HSE06 + SOC predicts that negative charge carriers (e⁻) in CsSbClF<sub>3</sub> (space group I-42m, No. 121) has an absolute Seebeck coefficient S(T = 300 K) at doping level N = 1e+18 cm⁻³ of -650 μV K⁻¹, an absolute Seebeck coefficient S(T = 300 K) at doping level N = 1e+19 cm⁻³ of -452 μV K⁻¹, an absolute Seebeck coefficient S(T = 300 K) at doping level N = 1e+20 cm⁻³ of -257 μV K⁻¹ and an absolute Seebeck coefficient S(T = 300 K) at doping level N = 1e+21 cm⁻³ of -82 μV K⁻¹.

r²SCAN + SOC predicts that hole transport in PbS (space group Cmcm, No. 63) (remark: The undoped crystal's own electrons and holes change the coefficient by 10 μV/K or more up to 10¹⁸ per cm³ at 900 K, and the second set's often at heavier doping and lower temperature too. Those values hang on the gap, and on giving electrons and holes the same relaxation time. r2SCAN usually makes a gap too narrow. HSE06 gives these bands a gap of 1.29 eV) has an absolute Seebeck coefficient S(T = 300 K) at doping level N = 1e+18 cm⁻³ of 454 μV K⁻¹, an absolute Seebeck coefficient S(T = 300 K) at doping level N = 1e+19 cm⁻³ of 266 μV K⁻¹, an absolute Seebeck coefficient S(T = 300 K) at doping level N = 1e+20 cm⁻³ of 126 μV K⁻¹ and an absolute Seebeck coefficient S(T = 300 K) at doping level N = 1e+21 cm⁻³ of 35 μV K⁻¹.

HSE06 + SOC gives negative charge carriers (e⁻) in SrS<sub>3</sub> (space group Aea2, No. 41) an absolute Seebeck coefficient S(T = 300 K) at doping level N = 1e+18 cm⁻³ of -554 μV K⁻¹, an absolute Seebeck coefficient S(T = 300 K) at doping level N = 1e+19 cm⁻³ of -360 μV K⁻¹, an absolute Seebeck coefficient S(T = 300 K) at doping level N = 1e+20 cm⁻³ of -189 μV K⁻¹ and an absolute Seebeck coefficient S(T = 300 K) at doping level N = 1e+21 cm⁻³ of -64 μV K⁻¹.

HSE06 + SOC predicts that negative charge carriers (e⁻) in Ti<sub>3</sub>O<sub>3</sub>N<sub>2</sub> (space group Cm, No. 8) has an absolute Seebeck coefficient S(T = 300 K) at doping level N = 1e+18 cm⁻³ of -560 μV K⁻¹, an absolute Seebeck coefficient S(T = 300 K) at doping level N = 1e+19 cm⁻³ of -363 μV K⁻¹, an absolute Seebeck coefficient S(T = 300 K) at doping level N = 1e+20 cm⁻³ of -179 μV K⁻¹ and an absolute Seebeck coefficient S(T = 300 K) at doping level N = 1e+21 cm⁻³ of -48 μV K⁻¹.

r²SCAN + SOC predicts that holes in CaTiTeO6 (space group P-31c) (remark: The holes are so heavy that they may hop rather than move in bands, which the calculation assumes) has an absolute Seebeck coefficient S(T = 300 K) at doping level N = 1e+18 cm⁻³ of 812 μV K⁻¹, an absolute Seebeck coefficient S(T = 300 K) at doping level N = 1e+19 cm⁻³ of 614 μV K⁻¹, an absolute Seebeck coefficient S(T = 300 K) at doping level N = 1e+20 cm⁻³ of 416 μV K⁻¹ and an absolute Seebeck coefficient S(T = 300 K) at doping level N = 1e+21 cm⁻³ of 219 μV K⁻¹.

HSE06 + SOC predicts that negative charge carriers (e⁻) in InLiO<sub>2</sub> (space group I4<sub>1</sub>/amd, No. 141) has an absolute Seebeck coefficient S(T = 300 K) at doping level N = 1e+18 cm⁻³ of -341 μV K⁻¹, an absolute Seebeck coefficient S(T = 300 K) at doping level N = 1e+19 cm⁻³ of -158 μV K⁻¹ and an absolute Seebeck coefficient S(T = 300 K) at doping level N = 1e+20 cm⁻³ of -44 μV K⁻¹.

HSE06 + SOC gives negative charge carriers (e⁻) in Na<sub>2</sub>Mg(SeO<sub>4</sub>)<sub>2</sub>·2H<sub>2</sub>O (space group P-1, No. 2) an absolute Seebeck coefficient S(T = 300 K) at doping level N = 1e+18 cm⁻³ of -411 μV K⁻¹, an absolute Seebeck coefficient S(T = 300 K) at doping level N = 1e+19 cm⁻³ of -220 μV K⁻¹ and an absolute Seebeck coefficient S(T = 300 K) at doping level N = 1e+20 cm⁻³ of -71 μV K⁻¹.

r²SCAN + SOC predicts that hole transport in MgCN<sub>2</sub> (space group P6<sub>3</sub>/mmc, No. 194) has an absolute Seebeck coefficient S(T = 300 K) at doping level N = 1e+18 cm⁻³ of 647 μV K⁻¹, an absolute Seebeck coefficient S(T = 300 K) at doping level N = 1e+19 cm⁻³ of 449 μV K⁻¹, an absolute Seebeck coefficient S(T = 300 K) at doping level N = 1e+20 cm⁻³ of 256 μV K⁻¹ and an absolute Seebeck coefficient S(T = 300 K) at doping level N = 1e+21 cm⁻³ of 99 μV K⁻¹.

HSE06 + SOC gives electrons in BeZnGe2As4 (space group I-42m) an absolute Seebeck coefficient S(T = 300 K) at doping level N = 1e+18 cm⁻³ of -298 μV K⁻¹, an absolute Seebeck coefficient S(T = 300 K) at doping level N = 1e+19 cm⁻³ of -124 μV K⁻¹ and an absolute Seebeck coefficient S(T = 300 K) at doping level N = 1e+20 cm⁻³ of -39 μV K⁻¹.

HSE06 + SOC gives negative charge carriers (e⁻) in Ga<sub>2</sub>InSb<sub>3</sub> (space group Cc, No. 9) an absolute Seebeck coefficient S(T = 300 K) at doping level N = 1e+18 cm⁻³ of -96 μV K⁻¹, an absolute Seebeck coefficient S(T = 300 K) at doping level N = 1e+19 cm⁻³ of -57 μV K⁻¹ and an absolute Seebeck coefficient S(T = 300 K) at doping level N = 1e+20 cm⁻³ of -81 μV K⁻¹.

HSE06 + SOC gives negative charge carriers (e⁻) in AlY<sub>3</sub>O<sub>6</sub> (space group R-3, No. 148) an absolute Seebeck coefficient S(T = 300 K) at doping level N = 1e+18 cm⁻³ of -684 μV K⁻¹, an absolute Seebeck coefficient S(T = 300 K) at doping level N = 1e+19 cm⁻³ of -486 μV K⁻¹, an absolute Seebeck coefficient S(T = 300 K) at doping level N = 1e+20 cm⁻³ of -293 μV K⁻¹ and an absolute Seebeck coefficient S(T = 300 K) at doping level N = 1e+21 cm⁻³ of -123 μV K⁻¹.

HSE06 + SOC gives holes in K2NaInAs2 (space group Ibam) an absolute Seebeck coefficient S(T = 300 K) at doping level N = 1e+18 cm⁻³ of 546 μV K⁻¹, an absolute Seebeck coefficient S(T = 300 K) at doping level N = 1e+19 cm⁻³ of 348 μV K⁻¹, an absolute Seebeck coefficient S(T = 300 K) at doping level N = 1e+20 cm⁻³ of 160 μV K⁻¹ and an absolute Seebeck coefficient S(T = 300 K) at doping level N = 1e+21 cm⁻³ of 50 μV K⁻¹.

r²SCAN + SOC gives hole transport in ZnBiAgO<sub>4</sub> (space group Imma, No. 74) (remark: The undoped crystal's own electrons and holes change the coefficient by 10 μV/K or more up to 10²¹ per cm³ at 300 K, up to 10²¹ at 600 K and up to 10²¹ at 900 K, and the second set's often at heavier doping and lower temperature too. Those values, of which some even have their sign reversed, hang on the overlap, and on giving electrons and holes the same relaxation time. r2SCAN can close a real gap. HSE06 gives these bands a gap of 0.37 eV; The holes are so heavy that they may hop rather than move in bands, which the calculation assumes) an absolute Seebeck coefficient S(T = 300 K) at doping level N = 1e+18 cm⁻³ of -32 μV K⁻¹, an absolute Seebeck coefficient S(T = 300 K) at doping level N = 1e+19 cm⁻³ of -30 μV K⁻¹, an absolute Seebeck coefficient S(T = 300 K) at doping level N = 1e+20 cm⁻³ of -11 μV K⁻¹ and an absolute Seebeck coefficient S(T = 300 K) at doping level N = 1e+21 cm⁻³ of 83 μV K⁻¹.

HSE06 + SOC predicts that electrons in La2GeMoO8 (space group I-4) has an absolute Seebeck coefficient S(T = 300 K) at doping level N = 1e+18 cm⁻³ of -679 μV K⁻¹, an absolute Seebeck coefficient S(T = 300 K) at doping level N = 1e+19 cm⁻³ of -480 μV K⁻¹, an absolute Seebeck coefficient S(T = 300 K) at doping level N = 1e+20 cm⁻³ of -283 μV K⁻¹ and an absolute Seebeck coefficient S(T = 300 K) at doping level N = 1e+21 cm⁻³ of -104 μV K⁻¹.

r²SCAN + SOC gives hole transport in Ba<sub>2</sub>SiS<sub>4</sub> (space group P2<sub>1</sub>/m, No. 11) an absolute Seebeck coefficient S(T = 300 K) at doping level N = 1e+18 cm⁻³ of 619 μV K⁻¹, an absolute Seebeck coefficient S(T = 300 K) at doping level N = 1e+19 cm⁻³ of 421 μV K⁻¹, an absolute Seebeck coefficient S(T = 300 K) at doping level N = 1e+20 cm⁻³ of 226 μV K⁻¹ and an absolute Seebeck coefficient S(T = 300 K) at doping level N = 1e+21 cm⁻³ of 62 μV K⁻¹.

r²SCAN + SOC predicts that negative charge carriers (e⁻) in Al<sub>2</sub>ZnTeSe<sub>3</sub> (space group P1, No. 1) has an absolute Seebeck coefficient S(T = 300 K) at doping level N = 1e+18 cm⁻³ of -326 μV K⁻¹, an absolute Seebeck coefficient S(T = 300 K) at doping level N = 1e+19 cm⁻³ of -151 μV K⁻¹ and an absolute Seebeck coefficient S(T = 300 K) at doping level N = 1e+20 cm⁻³ of -62 μV K⁻¹.